According to r2SCAN+rVV10, Hg1 S1 Tl2 (R3m, rhombohedral) has a field gradient Vzz (S) of -0.66 ×10²¹ V/m², a field gradient's asymmetry (S) of 0.00, a quadrupole coupling size (S) of 1.10 MHz and a highest NQR line (S) of 0.551 MHz.
At the r2SCAN+rVV10 level, Cl7 In1 K2 Mg2 (I4/mmm, tetragonal) shows a field gradient Vzz (K) of -0.88 ×10²¹ V/m², a field gradient's asymmetry (K) of 0.00, a quadrupole coupling size (K) of 1.28 MHz, a highest NQR line (K) of 0.640 MHz, a field gradient Vzz (Mg) of -0.25 ×10²¹ V/m² and a field gradient's asymmetry (Mg) of 0.00.
According to r²SCAN, La2Ag2In (Cmmm) has a field gradient Vzz (In) of 12.3 ×10²¹ V/m², a field gradient's asymmetry (In) of 0.62, a quadrupole coupling size (In) of 229 MHz and a highest NQR line (In) of 37.0 MHz.
According to r2SCAN+rVV10, β-CsSnBr₃ has a field gradient Vzz (Cs) of 4.61 ×10²¹ V/m², a field gradient's asymmetry (Cs) of 0.26, a quadrupole coupling size (Cs) of 0.382 MHz, a highest NQR line (Cs) of 0.081 MHz, a field gradient Vzz (Sn) of 0.153 ×10²¹ V/m² and a field gradient's asymmetry (Sn) of 0.00.
At the r2SCAN+rVV10 level, 3R-Nb₂CS₂ shows a field gradient Vzz (Nb) of -2.95 ×10²¹ V/m², a field gradient's asymmetry (Nb) of 0.00, a quadrupole coupling size (Nb) of 22.8 MHz, a highest NQR line (Nb) of 3.81 MHz, a field gradient Vzz (C) of 0.20 ×10²¹ V/m² and a field gradient's asymmetry (C) of 0.00.
At the r2SCAN+rVV10 level, Se1 Te2 Y2 (Ibam, orthorhombic) shows a field gradient Vzz (Y) of -5.05 ×10²¹ V/m², a field gradient's asymmetry (Y) of 0.83, a field gradient Vzz (Te) of 7.62 ×10²¹ V/m², a field gradient's asymmetry (Te) of 0.83, a field gradient Vzz (Se) of -8.14 ×10²¹ V/m² and a field gradient's asymmetry (Se) of 0.57.
At the r²SCAN level, Ca2 N1 Tl1 (Cmcm, orthorhombic) shows a field gradient Vzz (Tl) of 27.7 ×10²¹ V/m², a field gradient's asymmetry (Tl) of 0.11, a field gradient Vzz (N) of 1.72 ×10²¹ V/m², a field gradient's asymmetry (N) of 0.73, a quadrupole coupling size (N) of 0.853 MHz and a highest NQR line (N) of 0.795 MHz.
At the r²SCAN level, In1 Lu2 Pd2 (P4/mbm, tetragonal) shows a field gradient Vzz (Lu) of 11.8 ×10²¹ V/m², a field gradient's asymmetry (Lu) of 0.31, a quadrupole coupling size (Lu) of 997 MHz, a highest NQR line (Lu) of 212 MHz, a field gradient Vzz (Pd) of 11.8 ×10²¹ V/m² and a field gradient's asymmetry (Pd) of 0.14.
At the r2SCAN+rVV10 level, C31H32BrN3O3 (P1) shows a field gradient Vzz (Br) of 73.1 ×10²¹ V/m², a field gradient's asymmetry (Br) of 0.12, a quadrupole coupling size (Br) of 545 MHz and a highest NQR line (Br) of 273 MHz.
At the r²SCAN level, Sc3Zr3MnTe2 (P-62m) shows a field gradient Vzz (Te) of -6.28 ×10²¹ V/m² and a field gradient's asymmetry (Te) of 0.00.
According to r2SCAN+U, Na2MnNpCl8 (P2/m) has a field gradient Vzz (Na) of 0.70 ×10²¹ V/m², a field gradient's asymmetry (Na) of 0.37, a quadrupole coupling size (Na) of 1.75 MHz, a highest NQR line (Na) of 0.893 MHz, a field gradient Vzz (Mn) of -8.10 ×10²¹ V/m² and a field gradient's asymmetry (Mn) of 0.23.
At the r2SCAN+rVV10 level, Pu2 Te6 Tl3 Y1 (C2/m, monoclinic) shows a field gradient Vzz (Y) of 0.30 ×10²¹ V/m² and a field gradient's asymmetry (Y) of 0.54.
According to r²SCAN, Co1 Ge1 O1 Se1 (Pca2₁, orthorhombic) has a field gradient Vzz (Se) of 8.45 ×10²¹ V/m² and a field gradient's asymmetry (Se) of 0.65.
According to r²SCAN, Ca1 Ga1 Si1 Sr1 (Amm2, orthorhombic) has a field gradient Vzz (Si) of -1.86 ×10²¹ V/m² and a field gradient's asymmetry (Si) of 0.31.
At the r²SCAN level, Na2CrV2Se6 (C2/m) shows a field gradient Vzz (Na) of -0.38 ×10²¹ V/m², a field gradient's asymmetry (Na) of 0.62, a quadrupole coupling size (Na) of 0.952 MHz, a highest NQR line (Na) of 0.506 MHz, a field gradient Vzz (Cr) of -2.55 ×10²¹ V/m² and a field gradient's asymmetry (Cr) of 0.22.
According to r²SCAN, B3 H12 Na1 Zn1 (P2₁/c, monoclinic) has a field gradient Vzz (Na) of -0.60 ×10²¹ V/m², a field gradient's asymmetry (Na) of 0.44, a quadrupole coupling size (Na) of 1.51 MHz, a highest NQR line (Na) of 0.780 MHz, a field gradient Vzz (Zn) of 7.15 ×10²¹ V/m² and a field gradient's asymmetry (Zn) of 0.33.